First-principles data

DFT (r2SCAN) gives tetragonal Nb2Rh3Zn [#123] a distance to the convex hull of 69 meV/atom, a cohesive energy of 5.59 eV atom⁻¹, an electronic density of states at the Fermi level N(E_F) of 0.74 per eV per atom, a bare Sommerfeld coefficient of 10.44 mJ/(mol K²) and a density of 10.4 g cm⁻³.
DFT (r2SCAN) gives cubic Cr3Co [#223] a distance to the convex hull of 252 meV/atom, a cohesive energy of 3.54 eV atom⁻¹, an electronic density of states at the Fermi level N(E_F) of 0.97 per eV per atom, a bare Sommerfeld coefficient of 9.16 mJ/(mol K²) and a density of 7.60 g cm⁻³.